DFT results

Si8C7Ge (space group Pmm2) | HSE06 | D(E) averaged from about 0.4 eV below to about 0.4 eV above E_F 0.057 states/eV per atom
BaZnGa (space group P-6m2), neutral Ga vacancy, 24-atom cell | WC | D(E) averaged from about 0.4 eV below to about 0.4 eV above E_F 0.746 states/eV per atom
B2 AlCo (space group Pm-3m) | r2SCAN+SOC (remark: doubtful) | D(E) averaged from about 0.4 eV below to about 0.4 eV above E_F 0.457 states/eV per atom
intermetallic Ba4IrCuZn2 (space group P-6m2) | optPBE-vdW | D(E) averaged from about 0.4 eV below to about 0.4 eV above E_F 0.796 states/eV per atom
Hf3Ti4CN6 (space group R3m) | HSE06 | D(E) averaged from about 0.4 eV below to about 0.4 eV above E_F 0.282 states/eV per atom
ordered NbW0.5Mo0.5Se4 (space group P-6m2), neutral fluorine in an interstitial position (F_i), 36-atom simulation cell | GFN1-xTB (tight binding) | D(E) averaged from about 0.4 eV below to about 0.4 eV above E_F 0.483 states/eV per atom
intermetallic Ba2SrAg6 (space group P-31m) | TM | D(E) averaged from about 0.4 eV below to about 0.4 eV above E_F 0.427 states/eV per atom
TiWRu3Co2Ni (space group I2_12_12_1) | r2SCAN | D(E) averaged from about 0.4 eV below to about 0.4 eV above E_F 0.926 states/eV per atom
Ru2Co3 (space group C2/m) | r2SCAN | D(E) averaged from about 0.4 eV below to about 0.4 eV above E_F 1.025 states/eV per atom | DOS spin polarization near E_F -33.91 % | maximum local spin moment 1.993 μB
intermetallic CaLaCo4 (space group F-43m) | HSE06 (remark: doubtful: the run may have ended in a false, metastable or unconverged electronic or spin state) | D(E) averaged from about 0.4 eV below to about 0.4 eV above E_F 0.637 states/eV per atom | DOS spin polarization near E_F -66.35 % | maximum local spin moment 1.563 μB
La2IrRhP2O2 (space group P-4m2), neutral vacancy on the oxygen sublattice (V_O) (site 2 of 2), 32-atom simulation cell | r2SCAN+D3(BJ) | D(E) averaged from about 0.4 eV below to about 0.4 eV above E_F 0.448 states/eV per atom
intermetallic Ti2In (space group I4/mmm), lead substituting for indium (Pb_In), 1 of 9 replaced | HSEsol | D(E) averaged from about 0.4 eV below to about 0.4 eV above E_F 0.578 states/eV per atom
intermetallic HfTa3Nb4 (space group P4/mmm) | r2SCAN | D(E) averaged from about 0.4 eV below to about 0.4 eV above E_F 1.423 states/eV per atom
hafnium silicide Hf5Si4 (space group P4_12_12) | HSEsol | D(E) averaged from about 0.4 eV below to about 0.4 eV above E_F 0.397 states/eV per atom
scandium gallium silicide Sc4Ga3Si (space group Pmm2), neutral vacancy on the silicon sublattice (V_Si), 32-atom simulation cell | mBEEF | D(E) averaged from about 0.4 eV below to about 0.4 eV above E_F 0.767 states/eV per atom
intermetallic YLu (space group P-6m2), superlattice period 3 + 3 | r2SCAN-L | D(E) averaged from about 0.4 eV below to about 0.4 eV above E_F 1.624 states/eV per atom
L21 UNi2In | r2SCAN | D(E) averaged from about 0.4 eV below to about 0.4 eV above E_F 1.474 states/eV per atom
Ta2FeIr2NiZn2 (space group P-4m2), neutral vacancy on the nickel sublattice (V_Ni), 32-atom simulation cell | PBEsol | D(E) averaged from about 0.4 eV below to about 0.4 eV above E_F 0.553 states/eV per atom
barium rhodium fluoride BaRhF6 (space group R-3m) | LDA | D(E) averaged from about 0.4 eV below to about 0.4 eV above E_F 0.700 states/eV per atom
damiaoite (PtIn2), lead substituting for indium (Pb_In), 1 of 16 replaced | HSE06 | D(E) averaged from about 0.4 eV below to about 0.4 eV above E_F 0.372 states/eV per atom
Y8C3NSe4 (space group R-3m), zirconium substituting for yttrium (Zr_Y) (next to 2 C and 1 N), 12.5% Zr substitution | PBEsol | D(E) averaged from about 0.4 eV below to about 0.4 eV above E_F 0.250 states/eV per atom
intermetallic BaZnIn (space group C2/m), neutral native zinc interstitial (Zn_i), 24-atom simulation cell | HSE06 | D(E) averaged from about 0.4 eV below to about 0.4 eV above E_F 0.493 states/eV per atom
palladium bismuth telluride Pd2BiTe3 (space group P-3m1), molybdenum substituting for bismuth (Mo_Bi), 1 of 6 replaced | SOGGA | D(E) averaged from about 0.4 eV below to about 0.4 eV above E_F 0.540 states/eV per atom
AlB5N3P3 (space group Amm2) | r2SCAN+rVV10 (remark: doubtful) | D(E) averaged from about 0.4 eV below to about 0.4 eV above E_F 0.176 states/eV per atom
SrPdGa4 (space group Cmcm) | r2SCAN | D(E) averaged from about 0.4 eV below to about 0.4 eV above E_F 0.331 states/eV per atom | Hill shear modulus 34.53 GPa | aggregate Young's modulus Y (VRH) 88.07 GPa | VRH Poisson's ratio 0.276 | longitudinal wave velocity of the polycrystalline aggregate 4.084 km s⁻¹ | shear sound speed (polycrystalline) 2.273 km s⁻¹
intermetallic Ir2AuZn4 (space group Cmmm) | HSE06 | D(E) averaged from about 0.4 eV below to about 0.4 eV above E_F 0.224 states/eV per atom